First-principles data

With r²SCAN, we obtain for ZrTiSi2 in Pmn21 an electron occupation of the 4d subshell per zirconium atom of 3.3, a zirconium 4d band centre (filled states only, Fermi level at zero) of -2.40 eV, an electron occupation of the 3d subshell per titanium atom of 3.1, a titanium 3d band centre (filled states only, Fermi level at zero) of -1.93 eV, an electron occupation of the 3p subshell per silicon atom of 2.9 and a silicon 3p band centre (filled states only, Fermi level at zero) of -3.85 eV.

Calculations on InZr in I41/amd with r²SCAN yield an electron occupation of the 4d subshell per zirconium atom of 3.1, a zirconium 4d band centre (filled states only, Fermi level at zero) of -1.46 eV, an electron occupation of the 5s subshell per indium atom of 1.1, an indium 5s band centre (filled states only, Fermi level at zero) of -5.68 eV, an electron occupation of the 5p subshell per indium atom of 2.2 and an indium 5p band centre (filled states only, Fermi level at zero) of -2.37 eV.

Calculations on In6Co5 in Immm with r²SCAN yield an electron occupation of the 3d subshell per cobalt atom of 8.0, a cobalt 3d band centre (filled states only, Fermi level at zero) of -1.86 eV, an electron occupation of the 5s subshell per indium atom of 1.1, an indium 5s band centre (filled states only, Fermi level at zero) of -6.48 eV, an electron occupation of the 5p subshell per indium atom of 2.3 and an indium 5p band centre (filled states only, Fermi level at zero) of -3.87 eV.

With r²SCAN, we obtain for La2MgSi3 in Fmmm an electron occupation of the 5d subshell per lanthanum atom of 2.4, a lanthanum 5d band centre (filled states only, Fermi level at zero) of -2.11 eV, an electron occupation of the 4f subshell per lanthanum atom of 0.1, a lanthanum 4f band centre (filled states only, Fermi level at zero) of -1.78 eV, an electron occupation of the 3p subshell per silicon atom of 3.0 and a silicon 3p band centre (filled states only, Fermi level at zero) of -3.26 eV.

With r²SCAN, we obtain for Sn3CuPd4Sr2 in P-4m2 an electron occupation of the 5p subshell per tin atom of 3.0 and a tin 5p band centre (filled states only, Fermi level at zero) of -2.72 eV.

Calculations on InAu3Sr2 in Fmmm with r²SCAN yield an electron occupation of the 5d subshell per gold atom of 9.8, a gold 5d band centre (filled states only, Fermi level at zero) of -4.42 eV, an electron occupation of the 5s subshell per indium atom of 1.6, an indium 5s band centre (filled states only, Fermi level at zero) of -5.53 eV, an electron occupation of the 5p subshell per indium atom of 2.7 and an indium 5p band centre (filled states only, Fermi level at zero) of -2.17 eV.

With r2SCAN+rVV10, we obtain for C6H6OS4 in Cc an electron occupation of the 3p subshell per sulfur atom of 3.9 and a centroid of the occupied S 3p PDOS (E_VBM = 0) of -3.39 eV.

With r²SCAN, we obtain for HfZr2C3 in C2/m an electron occupation of the 5d subshell per hafnium atom of 2.7, an electron occupation of the 4d subshell per zirconium atom of 2.7, an electron occupation of the 2p subshell per carbon atom of 3.3 and a carbon 2p band centre (filled states only, Fermi level at zero) of -2.65 eV.

Calculations on AuYSe2 in Ama2 with r²SCAN yield an electron occupation of the 4d subshell per yttrium atom of 1.8, an electron occupation of the 5d subshell per gold atom of 9.5, a centroid of the occupied Au 5d PDOS (E_VBM = 0) of -3.62 eV, an electron occupation of the 4p subshell per selenium atom of 4.7 and a centroid of the occupied Se 4p PDOS (E_VBM = 0) of -2.61 eV.

Calculations on Bi3AsS6 in P21/m with r2SCAN+rVV10 yield an electron occupation of the 6s subshell per bismuth atom of 2.0, a centroid of the occupied Bi 6s PDOS (E_VBM = 0) of -10.04 eV, an electron occupation of the 6p subshell per bismuth atom of 2.2, an electron occupation of the 4s subshell per arsenic atom of 1.9, a centroid of the occupied As 4s PDOS (E_VBM = 0) of -10.36 eV and an electron occupation of the 4p subshell per arsenic atom of 2.6.

Calculations on AgNi3Sr2As4 in P-4m2 with r²SCAN yield an electron occupation of the 4p subshell per arsenic atom of 4.1 and an arsenic 4p band centre (filled states only, Fermi level at zero) of -3.52 eV.

Calculations on AlAuAgSc in F-43m with r²SCAN yield an electron occupation of the 3d subshell per scandium atom of 2.0, a scandium 3d band centre (filled states only, Fermi level at zero) of -2.39 eV, an electron occupation of the 4d subshell per silver atom of 9.8, a silver 4d band centre (filled states only, Fermi level at zero) of -5.55 eV, an electron occupation of the 5d subshell per gold atom of 9.6 and a gold 5d band centre (filled states only, Fermi level at zero) of -5.33 eV.